Simulation summary

Within r²SCAN, MgZnSi2Sb3P (space group P1) (-0.8% uniaxial strain along [001]) is found to have a wavenumber of the lowest-lying optical phonon at the Brillouin zone centre (negative if imaginary) of 62.44 1/cm.